DFT results

compound  space group  system  method  remark  result
ZnAg3  Pmmm  -  optB88-vdW  -  DOS near EF (about ±0.2 eV) 0.277 states/eV per atom; ⟨vF⟩ 10.95 10⁵ m/s
triclinic CsSb₂S₄  P1̄  -  r2SCAN + SOC  -  thermoelectric power of the undoped crystal along its lowest-resistivity direction at 900 K -634 μV K⁻¹; S (undoped, second-best conducting axis, 900 K) 216 μV K⁻¹
rhombohedral LaNa₂AtO₆  R3̄  -  r²SCAN  -  mean Bader charge on sodium atoms 0.89 e; mean Bader charge on lanthanum atoms 2.21 e; mean Bader charge on astatine atoms 3.35 e; mean Bader charge on oxygen atoms -1.22 e
hexagonal Hf₄AlC₂Bi  P6̄m2  -  r²SCAN  -  ρλ product along the least favorable axis 98.9 ×10⁻¹⁶ Ω m²
tetragonal Ga₂ZnRh₄Fe  P4/mmm  -  r²SCAN  metallic, and in good metals electrons carry most of the heat  K/μ 2.15; longitudinal elastic wave velocity (vl) 5.76 km s⁻¹; sound velocity vT (shear mode) 3.09 km s⁻¹; Debye velocity 3.45 km s⁻¹; Debye temperature (ΘD) 432 K; minimal lattice thermal conductivity (k_min) 1.2 W/(m·K)
P-4m2 AlInP2(112) [zincblende (110)] on P-4m2 InGaAs2(112) [zincblende (110)]  -  -  r2SCAN+rVV10 with dielectric-dependent hybrid r2SCAN band edges  not checked against measurements  barrier height for holes going from AlInP₂ to InGaAs₂ -0.87 eV; barrier height for electrons going from InGaAs₂ to AlInP₂ 0.92 eV
monoclinic bismuth orthoborate  P2₁/c  -  r²SCAN  -  static dielectric constant ε0 17.2
tetragonal Hf₂SiAs₃  P4̄m2  -  r²SCAN  -  position of the reflectivity dip 740 nm; dip reflectivity R_dip 43 %
cubic Cr₂AgSe₄  Fd3̄m  -  r²SCAN  -  elastic stiffness C11 87.4 GPa; elastic stiffness C12 64.0 GPa; elastic stiffness C44 19.0 GPa
rhombohedral CdB₂GeO₆  R3̄  -  MACE-MPA-0 (machine-learned potential)  -  min. optical phonon freq. at Γ (imag. as negative) 134.2 1/cm
rhombohedral Ga₈Pt₆Ge  R3̄  -  PET-OMAD-S (machine-learned potential)  -  G_VRH 40.20 GPa; polycrystalline Young's modulus (Hill) 110.1 GPa; elastic constant C11 183.6 GPa; elastic constant C12 106.7 GPa; elastic constant C13 117.5 GPa; elastic constant C33 225.9 GPa
tetragonal Zn₂Pt₂NiCoTi₂  P4̄m2  -  r²SCAN  -  shear modulus G 52.4 GPa; elastic modulus 144 GPa; ν 0.37; density 11.1 g cm⁻³; K 187 GPa; A^U 4.5
orthorhombic Ce₅P₄S  Immm  -  r²SCAN  -  average volume per atom 25.9 Å³/atom
trigonal Cd₃Pt₂  P3̄m1  -  HSE  -  min. optical phonon freq. at Γ (imag. as negative) 75.82 1/cm
monoclinic C₁₁H₁₁ClN₂O  P2₁  -  r2SCAN + SOC  -  valence-band spin splitting 1 meV; CB spin splitting 0.00 meV
orthorhombic GaRuTi  Imma  -  r2SCAN+SOC  -  average volume per atom 15.1 Å³/atom
orthorhombic ordered Mg₂.₅Zn₀.₅N₂  Pmmn  for T = 600 K  r²SCAN  -  lattice thermal conductivity κL in the a direction 3.9 W/(m·K); κL,b 3.2 W/(m·K); lattice part of the thermal conductivity along c 3.8 W/(m·K)
tetragonal lithium calcium germanate  I4̄2m  -  r²SCAN  -  elastic stiffness C11 224 GPa; elastic stiffness C12 51.7 GPa; elastic stiffness C13 66.9 GPa; elastic stiffness C33 92.2 GPa; elastic stiffness C44 59.1 GPa; elastic stiffness C66 41.7 GPa
monoclinic Cd₃Li₂Br₈  C2/m  -  r2SCAN+rVV10  -  number of electrons in occupied 4d states per Cd atom 10; mean energy of the filled cadmium 4d states measured from the valence band edge -7.09 eV; number of electrons in occupied 4p states per Br atom 5.7; mean energy of the filled bromine 4p states measured from the valence band edge -1.44 eV
Hf2GeN4  Imma  -  r²SCAN  -  density 9.47 g cm⁻³; cohesive energy 6.36 eV atom⁻¹
Th2NAsO  P3m1  +1.5% biaxial strain in the (0001) plane, other dimensions held  PBE0  -  computed lowest direct bandgap 2.426 eV
hexagonal Cd₂Pd₃Ni₃  P6̄m2  m/n superlattice, m = 1, n = 1  MACE-MPA-0 (machine-learned potential)  -  G_VRH 42.30 GPa; polycrystalline Young's modulus (Hill) 112.7 GPa; highest Γ-point phonon frequency of the simulation cell 213.9 1/cm; Poisson's ratio (Hill) 0.332; aggregate compressional wave velocity VP 4.122 km s⁻¹; polycrystalline transverse sound velocity 2.065 km s⁻¹
monoclinic ordered Sc₀.₂₅Ga₀.₅Al₀.₂₅N  Pm  -  PET-MAD-S 1.6 (machine-learned potential)  -  G_VRH 85.00 GPa; polycrystalline Young's modulus (Hill) 220.0 GPa; highest Γ-point phonon frequency of the simulation cell 723.4 1/cm; Poisson's ratio (Hill) 0.294; aggregate compressional wave velocity VP 7.888 km s⁻¹; polycrystalline transverse sound velocity 4.261 km s⁻¹
orthorhombic NiCo₂  Pnma  -  vdW-DF-C09  -  DOS near EF (about ±0.4 eV) 1.150 states/eV per atom; spin polarisation in the vicinity of the Fermi level -61.01 %; largest local magnetic moment (spin contribution) 1.624 μ_B
tetragonal Pt₅Fe₄W  P4/mmm  pair of Fe_W and W_Fe antisite defects, charge: 0  r²SCAN  -  ΔE for site exchange of a nearby atom pair 0.38 eV
CuAg2Au  P4mm  -  r²SCAN  -  absorptive part of the interband relative permittivity at 0.5 eV 33; absorptive part of the interband relative permittivity at 0.75 eV 20; absorptive part of the interband relative permittivity at 1 eV 7.7; absorptive part of the interband relative permittivity at 1.25 eV 3.6; absorptive part of the interband relative permittivity at 1.5 eV 2.0; absorptive part of the interband relative permittivity at 2 eV 2.1
tetragonal ZnSr₂Te₂F₂  P4̄m2  CB electrons  r2SCAN + SOC  -  Seebeck coefficient at 300 K and a carrier concentration of 1e+18 cm⁻³ -335 μV K⁻¹; Seebeck coefficient at 300 K and a carrier concentration of 1e+19 cm⁻³ -154 μV K⁻¹; Seebeck coefficient at 300 K and a carrier concentration of 1e+20 cm⁻³ -52 μV K⁻¹; Seebeck coefficient at 300 K and a carrier concentration of 1e+21 cm⁻³ -68 μV K⁻¹
tetragonal Bi₂AgCa  P4/nmm  -  GGA-PBEsol  -  average volume per atom 26.1 Å³/atom
orthorhombic CoEr₆Te₂  Amm2  -  r2SCAN+rVV10  -  Er 5d contribution to N(EF) in states per eV per Er atom 0.98; Co 3d contribution to N(EF) in states per eV per Co atom 0.73; Te 5s contribution to N(EF) in states per eV per Te atom 0.009; Te 5p contribution to N(EF) in states per eV per Te atom 0.054
AgV2(P2O7)2  P-1  -  r2SCAN+U  -  onset of opposite-spin states below the top of the valence band 0.80 eV; opposite-spin conduction band edge above the CBM 0.92 eV
tetragonal calcium fluoride  P4₂/mnm  -  r2SCAN + SOC  -  valence-band spin splitting 0.00 meV; valence-band spin-splitting constant 0.00 eV Å; CB spin splitting 0.00 meV; conduction-band spin-splitting coefficient α 0.00 eV Å
monoclinic AgLa₅  Cm  -  r²SCAN  -  electronic density of states at the Fermi level N(EF) 1.11 per eV per atom